r2SCAN+rVV10 gives LaMnNS (space group P4/nmm) an enthalpy of formation of -1.18 eV atom⁻¹.
r2SCAN+rVV10 predicts that AgSb₂Se₃Cl (space group P2₁/m) has an enthalpy of formation of -0.39 eV atom⁻¹.